Simulation summary

Zr4MoN4 (I4/m, No. 87)
functional: r2SCAN meta-GGA
cell volume: 229.3 Å³
number of atoms in the cell: 18

Au2SbAsO8 (C2, No. 5)
functional: MACE-MPA-0+D3(BJ) (machine-learned potential)
remark: doubtful: it relaxed to a cell whose proportions differ from the given one's by over 8%
volume of the unit cell: 399.6 Å³
number of formula units Z: 2

Na2CuBr4 (Cmmm)
functional: PET-OMat-S (machine-learned potential)
cell volume V: 405.4 Å³
number of formula units Z: 2

zinc-blende CdTe (F-43m, No. 216)
functional: GGA-PBE
cell volume (8 atoms): 289.9 Å³
volume per atom: 36.24 Å³

Pb4GeSn3 (P-43m, No. 215)
functional: mBEEF
cell volume: 291.5 Å³
number of atoms in the cell: 8

RuCo2Cu (Imm2, No. 44)
functional: SevenNet-0 (machine-learned potential)
cell volume: 96.72 Å³
number of atoms in the cell: 8
volume per atom: 12.09 Å³

V3Pd6Cu2Ag (Cmmm, No. 65)
functional: BEEF-vdW
unit cell volume: 355.0 Å³
number of formula units Z: 2

Sc2VRe3 (R-3m, No. 166)
functional: r2SCAN meta-GGA
volume of the conventional unit cell (hexagonal axes): 304.0 Å³
number of formula units Z: 3

MnPd6Bi (P4/mmm)
functional: GGA-PBEsol
unit cell volume: 124.5 Å³
number of formula units Z: 1

RbZn4P2Bi (R-3m, No. 166)
functional: PET-MAD-S 1.6 (machine-learned potential)
unit cell volume (hexagonal axes): 561.2 Å³
number of formula units Z: 3
volume per atom: 23.38 Å³

Ti3W (Pm-3n, No. 223)
functional: TM
unit cell volume: 131.8 Å³
number of formula units Z: 2
volume per atom: 16.47 Å³

WCo2Ni (P4/mmm, No. 123)
functional: r2SCAN meta-GGA
unit cell volume (Z = 1): 45.50 Å³